crystal; space group; system; method; remark; result
Ag3Sn on 3C-SiC(001); -; -; r2SCAN; -; interface energy 1.85 J/m²
Ga7AlAs8; F-43m; As on Ga's site, site 4a at 0 0 0; HSE06; further charges may be stable; "zero phonon line (hole capture at charge 0) 0.92 eV; relaxation energy (hole capture at charge 0) 0.14 eV; mean phonon energy (hole capture at charge 0) 25 meV; lower bound on the Huang Rhys factor (hole capture at charge 0) 5.8; classical barrier to nonradiative capture (hole capture at charge 0) 1.04 eV; emission peak if radiative (hole capture at charge 0) 0.78 eV"
Cs2NaNiCl6; P-3m1, trigonal; -; r2SCAN+U+rVV10; -; "field gradient Vzz (Cs) 5.30 ×10²¹ V/m²; field gradient's asymmetry (Cs) 0.00; quadrupole coupling size (Cs) 0.440 MHz; highest NQR line (Cs) 0.094 MHz; field gradient Vzz (Na) -0.46 ×10²¹ V/m²; field gradient's asymmetry (Na) 0.00"
K3La3HfS8; R-3m, rhombohedral; -; r2SCAN+rVV10; -; "electron mass (in the ab plane) 0.55 m_e; electron mass (along c) 2.1 m_e"